Simulation summary

PET-OMAD-S (machine-learned potential) run on TiMo2N (P4/nmm) finished: unit cell volume (8 atoms) = 99.90 Å³
PBEsol run on CsRbLi4P2 (Pmm2) finished: cell volume V = 190.4 Å³, number of formula units Z = 1
PBEsol run on Pb2MgZn3S6 (Pm) finished: unit cell volume = 270.8 Å³, number of formula units Z = 1, volume per atom = 22.56 Å³
r2SCAN run on chalcopyrite InGaSb2 finished: conventional cell volume = 509.3 Å³, number of formula units Z = 4
PET-MAD-S 1.6 (machine-learned potential) run on cubic PbHfO3 finished: cell volume (5 atoms) = 70.41 Å³
PW91 run on Ge6SSe5 (C2/m) finished: unit cell volume (Z = 2) = 552.4 Å³
optB86b-vdW run on Pb3Bi(PO4)3 (Cc) finished: conventional cell volume = 1126 Å³, number of formula units Z = 4
r²SCAN+U run on K2TlUCl6 (C2/m) finished: unit cell volume (Z = 2) = 698.2 Å³
PBEsol run on Sr2HfS4 (I4/mmm) finished: unit cell volume (Z = 2) = 351.3 Å³
PET-MAD-S 1.6 (machine-learned potential) run on ordered AlP0.5As0.5 (P-4m2) finished: unit cell volume = 86.80 Å³, number of atoms in the cell = 4, volume per atom = 21.70 Å³
r2SCAN run on In3Se (R-3m) finished: unit cell volume (hexagonal axes) = 321.2 Å³, number of atoms in the cell = 12
r2SCAN run on LiAg7Cr8Hf8S32 (Fmm2) finished: unit cell volume = 4547 Å³, number of atoms in the cell = 224, volume per atom = 20.30 Å³